{"formula": "Ga2Al4Se3S3", "case": "sheet", "xc": "HSEsol", "remark": "doubtful: it includes the strain energy of another functional's geometry", "enthalpy of mixing from the two-dimensional end members Ga2SeS and Al2SeS of the same structure type [meV/atom]": 0.692}